Simulation summary

formula & space group & method & result & lab value \\
\hline
Ba2Mn2TiSi2O9(PO4) & P-1, #2 & r2SCAN+U & calculated change in the smallest direct energy gap per unit volumetric strain 0.88 eV; logarithmic volume derivative of the magnetic moment 0.05; incompressibility K 70.6 GPa & - \\
BaSr2As2 & P-3m1, #164 & r2SCAN+rVV10 & calculated change in the smallest direct energy gap per unit volumetric strain -0.37 eV; incompressibility K 29.9 GPa & - \\
rock-salt CsF & - & r2SCAN & calculated change in the smallest direct energy gap per unit volumetric strain 1.18 eV; incompressibility K 25.9 GPa & bulk modulus = 25 GPa \\
Bi3In4S10 & P-1, #2 & r2SCAN & calculated change in the smallest direct energy gap per unit volumetric strain 0.36 eV; incompressibility K 46.2 GPa & - \\